First-principles data

At the r2SCAN+U level, Ba2Nd2Fe4O11 (Cmmm) shows a formation enthalpy of -2.6 eV/atom. At the r2SCAN level, C18H8N4Te2 (C2/m) (+2% biaxial strain in the (001) plane, other dimensions held) shows a DOS near EF (about ±0.4 eV) of 0.128 states/eV per atom.